Computed values

Compound; Symmetry; Functional; Result
Sc3Co6CdIn2; C2/m; HISS+SOC; "unit cell volume 357.2 Å³; number of formula units Z 2"
MgSn3Se4; Pm-3m; WC; "unit-cell volume 206.4 Å³; number of formula units Z 1; volume per atom 25.80 Å³"